Simulation summary

formula  space group  functional  volume of the conventional unit cell [Å³]  number of formula units Z
Ti4Pd2Si3Ge  Amm2  PBEsol  294.4  2